crystal & space group & method & remark & result \\
\hline
LaCdAsO & P4/nmm & DFT-PBE & - & volume of the unit cell 168.6 Å³; number of formula units Z 2 \\
orthorhombic ScPt$_{2}$Ge & Cmcm & DFT-PBEsol & - & cell volume 261.3 Å³; number of formula units Z 4 \\
β-HGaO$_{2}$ & Pmn2$_{1}$ & MACE-MPA-0 (machine-learned potential) & - & unit cell volume (8 atoms) 65.71 Å³; volume per atom 8.214 Å³ \\
rhombohedral PtAu & R$\bar{3}$m & AM05 & - & volume of the unit cell (hexagonal axes) 94.93 Å³; number of atoms in the cell 6; volume per atom 15.82 Å³ \\
half-Heusler TiIrSb & F-43m & DFT (r2SCAN) & - & volume of the conventional unit cell 231.1 Å³; number of atoms in the cell 12 \\
rhombohedral GaAl$_{3}$As$_{3}$Sb & R3m & DFT-PBEsol & - & unit cell volume (hexagonal axes) 585.7 Å³; number of formula units Z 3 \\
Li2BeSiSe4 & I-4 & DFT (r2SCAN) & - & unit cell volume 336.8 Å³; number of formula units Z 2 \\
trigonal RbNiO$_{6}$I & P312 & hybrid DFT (HSE06) & - & unit cell volume 136.9 Å³; number of formula units Z 1 \\
trigonal La$_{6}$TiNbBi$_{10}$ & P$\bar{3}$1m & PET-OMAD-S (machine-learned potential) & - & unit cell volume (Z = 1) 518.9 Å³ \\
trigonal WSi$_{3}$C$_{4}$ & P3m1 & PET-OMAD-S (machine-learned potential) & - & unit cell volume 174.8 Å³; number of formula units Z 2; volume per atom 10.93 Å³ \\
NaLu(CO3)2 & C2/c & DFT (r2SCAN) & - & volume of the unit cell (40 atoms) 482.8 Å³ \\
Cr4N & Cmmm & HISS & doubtful: it relaxed to a cell whose proportions differ from the given one's by over 8% & cell volume V 101.4 Å³; number of atoms in the cell 10 \\
monoclinic RbNaMoS$_{4}$ & P2$_{1}$/m & r2SCAN+rVV10 & - & unit cell volume 380.7 Å³; number of formula units Z 2 \\
monoclinic Ag$_{2}$In$_{4}$Ga & C2/m & DFT (r2SCAN) & - & unit-cell volume (Z = 2) 317.7 Å³ \\
monoclinic MnFePt$_{3}$Ni$_{3}$ & C2/m & DFT (r2SCAN) & - & unit cell volume (Z = 2) 209.7 Å³ \\
orthorhombic NbRh & Pmma & DFT-PBE & - & volume of the conventional unit cell (Z = 6) 190.6 Å³ \\
rhombohedral NaMn$_{2}$F$_{6}$ & R3 & r2SCAN+U & - & unit cell volume (hexagonal axes, 54 atoms) 694.4 Å³; volume per atom 12.86 Å³ \\
Mg3ICl5 & P31m & rev-vdW-DF2 & - & unit cell volume (9 atoms) 224.4 Å³; volume per atom 24.94 Å³ \\
AgZnGaTe3 & P1 & hybrid DFT (HSE06) & - & unit cell volume 181.8 Å³; number of formula units Z 1 \\
cubic ZrNbMoPd & F$\bar{4}$3m & MACE-MPA-0 (machine-learned potential) & - & unit-cell volume 281.0 Å³; number of atoms in the cell 16; volume per atom 17.56 Å³ \\
tetragonal CsRbLi$_{2}$Te$_{2}$ & P4mm & AM05 & - & unit cell volume 203.4 Å³; number of formula units Z 1 \\
orthorhombic ditantalum pentoxide & Cmmm & DFT-PBEsol & - & cell volume 193.5 Å³; number of formula units Z 2; volume per atom 13.82 Å³ \\
tetragonal Ta$_{2}$Cr & I4/mmm & r2SCAN+rVV10 & - & unit-cell volume (6 atoms) 94.08 Å³ \\
rhombohedral CoMo$_{3}$ & R$\bar{3}$m & DFT-PBE & not the ground state & cell volume (hexagonal axes) 176.6 Å³; number of formula units Z 3 \\
cubic osmium(VI) oxide & Pm$\bar{3}$m & DFT-PBEsol & doubtful: two programs disagree under PBEsol & unit cell volume (4 atoms) 52.56 Å³; volume per atom 13.14 Å³ \\
CsAuSn15Te15 & P1 & DFT (r2SCAN) & - & volume of the conventional unit cell (32 atoms) 1072 Å³; volume per atom 33.51 Å³ \\
rhombohedral Pt$_{2}$Hf$_{8}$N$_{7}$ & R$\bar{3}$m & DFT (r2SCAN) & - & conventional cell volume (hexagonal axes, Z = 3) 650.2 Å³ \\
rhombohedral Mg$_{2}$HfSnO$_{6}$ & R3 & SevenNet-0 (machine-learned potential) & - & unit cell volume (hexagonal axes, 30 atoms) 349.1 Å³ \\
SnGe2Si3N8 & R-3m & DFT-PBEsol & - & conventional cell volume (hexagonal axes) 404.3 Å³; number of atoms in the cell 42 \\
orthorhombic KAs & P2$_{1}$2$_{1}$2$_{1}$ & r2SCAN+rVV10 & - & volume of the conventional unit cell (16 atoms) 487.7 Å³ \\
cubic Y$_{2}$Ir$_{6}$Si & Fm$\bar{3}$m & DFT (r2SCAN) & - & unit cell volume 600.8 Å³; number of atoms in the cell 36; volume per atom 16.69 Å³ \\
cubic Sc$_{6}$TaNbO$_{2}$ & Fm$\bar{3}$m & DFT (r2SCAN) & - & unit cell volume 692.1 Å³; number of formula units Z 4 \\